First-principles data

| Compound | Symmetry | Functional | Result |
|---|---|---|---|
| orthorhombic TiRh₃Zn₂ | No. 65 | DFT (r2SCAN) | ⟨q_Bader⟩(Ti) 1.56 e; ⟨q_Bader⟩(Rh) -0.77 e; ⟨q_Bader⟩(Zn) 0.38 e |
| tetragonal Hf₄RuIr₃ | No. 139 | DFT (r2SCAN) | ⟨q_Bader⟩(Hf) 1.73 e; ⟨q_Bader⟩(Ru) -1.18 e; ⟨q_Bader⟩(Ir) -1.91 e |
| rhombohedral Li₁₅Nb₁₆O₄₈ | No. 146 | DFT (r2SCAN) | ⟨q_Bader⟩(Li) 0.91 e; ⟨q_Bader⟩(Nb) 2.88 e; ⟨q_Bader⟩(O) -1.24 e |
| monoclinic Sr₈IrPd₂ | No. 12 | r2SCAN+rVV10 | ⟨q_Bader⟩(Sr) 0.82 e; ⟨q_Bader⟩(Ir) -2.61 e; ⟨q_Bader⟩(Pd) -1.97 e |
| Cs2MgMnBr6 | R-3m | r2SCAN+U+rVV10 | ⟨q_Bader⟩(Cs) 0.86 e; ⟨q_Bader⟩(Mg) 1.72 e; ⟨q_Bader⟩(Mn) 1.36 e; ⟨q_Bader⟩(Br) -0.80 e |
| orthorhombic YIrB₄ | No. 65 | DFT (r2SCAN) | ⟨q_Bader⟩(Y) 1.82 e; ⟨q_Bader⟩(Ir) -0.39 e; ⟨q_Bader⟩(B) -0.36 e |
| orthorhombic CoSbS (cobalt antimony sulfide) | No. 29 | DFT (r2SCAN) | ⟨q_Bader⟩(Co) 0.25 e; ⟨q_Bader⟩(Sb) 0.48 e; ⟨q_Bader⟩(S) -0.73 e |
| orthorhombic Ta₄VW₃ | No. 47 | DFT (r2SCAN) | ⟨q_Bader⟩(Ta) 0.52 e; ⟨q_Bader⟩(V) 0.44 e; ⟨q_Bader⟩(W) -0.84 e |
| orthorhombic CoO₂ (cobalt dioxide) | No. 60 | r2SCAN+U | ⟨q_Bader⟩(Co) 1.62 e; ⟨q_Bader⟩(O) -0.81 e |
| rhombohedral Na₄Y₃ScS₈ | No. 166 | DFT (r2SCAN) | ⟨q_Bader⟩(Na) 0.87 e; ⟨q_Bader⟩(Y) 2.03 e; ⟨q_Bader⟩(Sc) 1.91 e; ⟨q_Bader⟩(S) -1.43 e |
| orthorhombic SrMg₂Ag₃ | No. 63 | DFT (r2SCAN) | ⟨q_Bader⟩(Sr) 1.41 e; ⟨q_Bader⟩(Mg) 1.39 e; ⟨q_Bader⟩(Ag) -1.40 e |
| monoclinic C₁₅H₁₄FNO₂ | No. 5 | r2SCAN+rVV10 | ⟨q_Bader⟩(C) 0.19 e; ⟨q_Bader⟩(H) 0.10 e; ⟨q_Bader⟩(O) -1.18 e; ⟨q_Bader⟩(N) -1.28 e; ⟨q_Bader⟩(F) -0.70 e |
| monoclinic Pd₆PtBi₂ | No. 12 | DFT (r2SCAN) | ⟨q_Bader⟩(Pd) -0.16 e; ⟨q_Bader⟩(Pt) -0.48 e; ⟨q_Bader⟩(Bi) 0.72 e |
| In2SiSeS2 | P-1 | r2SCAN+rVV10 | ⟨q_Bader⟩(In) 0.65 e; ⟨q_Bader⟩(Si) 2.55 e; ⟨q_Bader⟩(Se) -1.15 e; ⟨q_Bader⟩(S) -1.35 e |
| orthorhombic KLuZnS₃ | No. 63 | DFT (r2SCAN) | ⟨q_Bader⟩(K) 0.85 e; ⟨q_Bader⟩(Lu) 2.00 e; ⟨q_Bader⟩(Zn) 0.85 e; ⟨q_Bader⟩(S) -1.23 e |
| orthorhombic GaSn | No. 59 | DFT (r2SCAN) | ⟨q_Bader⟩(Ga) -0.09 e; ⟨q_Bader⟩(Sn) 0.09 e |
| Ba2Pt6SnSi | C2/m | DFT (r2SCAN) | ⟨q_Bader⟩(Ba) 1.39 e; ⟨q_Bader⟩(Pt) -0.79 e; ⟨q_Bader⟩(Sn) 0.66 e; ⟨q_Bader⟩(Si) 1.32 e |
| tetragonal ZrFe₄B₄ | No. 137 | DFT (r2SCAN) | ⟨q_Bader⟩(Zr) 1.86 e; ⟨q_Bader⟩(Fe) 0.10 e; ⟨q_Bader⟩(B) -0.56 e |
| monoclinic C₄H₃N₃ | No. 7 | r2SCAN+rVV10 | ⟨q_Bader⟩(C) 0.76 e; ⟨q_Bader⟩(H) 0.28 e; ⟨q_Bader⟩(N) -1.29 e |
| CaCd2As2 | P-3m1 | DFT (r2SCAN) | ⟨q_Bader⟩(Ca) 1.46 e; ⟨q_Bader⟩(Cd) 0.50 e; ⟨q_Bader⟩(As) -1.24 e |
| monoclinic LaYAc₂O₆ | No. 14 | DFT (r2SCAN) | ⟨q_Bader⟩(La) 2.07 e; ⟨q_Bader⟩(Y) 2.20 e; ⟨q_Bader⟩(Ac) 2.23 e; ⟨q_Bader⟩(O) -1.46 e |
| Sm₂Ru₂O₇ pyrochlore | - | DFT (r2SCAN) | ⟨q_Bader⟩(Sm) 2.22 e; ⟨q_Bader⟩(Ru) 1.89 e; ⟨q_Bader⟩(O) -1.18 e |
| rhombohedral Cs₂Pb(SeO₃)₂ | No. 166 | DFT (r2SCAN) | ⟨q_Bader⟩(Cs) 0.88 e; ⟨q_Bader⟩(Pb) 1.44 e; ⟨q_Bader⟩(Se) 1.94 e; ⟨q_Bader⟩(O) -1.18 e |
| La3Y5Se8 | R-3m | r2SCAN+rVV10 | ⟨q_Bader⟩(La) 1.46 e; ⟨q_Bader⟩(Y) 1.71 e; ⟨q_Bader⟩(Se) -1.62 e |